Computed values

1. Pb3SnSe3Te in Amm2: PBEsol cell volume V (16 atoms) 465.8 Å³
2. LiBa2Mg3 in R-3m: r2SCAN cell volume V (hexagonal axes, Z = 3) 620.8 Å³
3. Li3Nb6O11 in P-3m1: r2SCAN cell volume V 232.8 Å³, number of formula units Z 1
4. SnGe in I-4m2: MACE-MPA-0 (machine-learned potential) cell volume V (4 atoms) 94.80 Å³
5. In5Bi in Cmmm: r2SCAN cell volume V (Z = 2) 333.0 Å³
6. Au2GaAsSe4 in I-4: PBEsol+D3 cell volume V 411.2 Å³, number of formula units Z 2
7. InGa3Se4 in P3m1: PBE+D3(BJ) cell volume V 205.5 Å³, number of atoms in the cell 8, volume per atom 25.69 Å³
8. Ba3CaSn2Bi2 in Fmmm: r2SCAN cell volume V (32 atoms) 1151 Å³, volume per atom 35.97 Å³